First-principles data

* KGe3As3 (space group Pnma, No. 62), 600 K: r2SCAN+rVV10 median group speed of heat-carrying modes in the direction of best heat conduction 1.7 km s⁻¹, median τph (heat carriers, highest-κ direction) 4.8 ps
* tetragonal YOCl (space group P4/nmm, No. 129), 300 K: r2SCAN median group speed of heat-carrying modes in the direction of best heat conduction 2.5 km s⁻¹, median τph (heat carriers, highest-κ direction) 2.3 ps
* CsFe(SO4)2 (space group P-3), at 300 K: r2SCAN+U median group speed of heat-carrying modes in the direction of best heat conduction 2.0 km s⁻¹, median τph (heat carriers, highest-κ direction) 2.5 ps
* Rb2LiCoH6 (space group P-3m1, No. 164), 300 K: r2SCAN κ-weighted median phonon group velocity for transport along the least conductive direction 1.5 km s⁻¹, median lifetime of heat-carrying phonons along the direction of lowest thermal conductivity 13 ps
* LiCuO2 (space group C2/m, No. 12), 300 K: r2SCAN median group speed of heat-carrying modes in the direction of best heat conduction 5.0 km s⁻¹, median τph (heat carriers, highest-κ direction) 2.9 ps
* NaGe3P3 (space group Pmc2_1, No. 26), 600 K: r2SCAN median group speed of heat-carrying modes in the direction of best heat conduction 2.3 km s⁻¹, median τph (heat carriers, highest-κ direction) 4.7 ps
* AuCrSe4 (space group P2/m, No. 10), 300 K: r2SCAN κ-weighted median phonon group velocity for transport along the least conductive direction 1.1 km s⁻¹, median lifetime of heat-carrying phonons along the direction of lowest thermal conductivity 50 ps
* Pd2GeO6 (space group C2/m, No. 12), 300 K: r2SCAN+rVV10 median group speed of heat-carrying modes in the direction of best heat conduction 4.1 km s⁻¹, median τph (heat carriers, highest-κ direction) 21 ps